r2SCAN run on Ta5Mo4Cr [P4/mmm, tetragonal] finished: unit cell volume (Z = 1) = 163.2 Å³
OFR2 run on Ba2CaRuO6 [Fm-3m, cubic] (remark: not the ground state) finished: unit cell volume (Z = 4) = 571.9 Å³
PBEsol run on C40 tantalum disilicide [P6222, hexagonal] finished: unit cell volume = 128.6 Å³, number of atoms in the cell = 9, volume per atom = 14.29 Å³
PET-OMat-S (machine-learned potential) run on TiIrHgAl [F-43m, cubic] finished: unit cell volume = 261.6 Å³, number of atoms in the cell = 16
r2SCAN run on InLaPt2Al2 [P-3m1, trigonal] finished: unit cell volume (6 atoms) = 121.3 Å³
r²SCAN+U run on Ca5Co3Si4O16 [P-1, triclinic] finished: unit cell volume = 353.1 Å³, number of formula units Z = 1
r²SCAN+rVV10 run on C22H18O6 [C2, monoclinic] finished: unit cell volume (Z = 2) = 824.3 Å³
r2SCAN run on YPd2Al [P63/mmc, hexagonal] finished: unit cell volume (Z = 2) = 150.4 Å³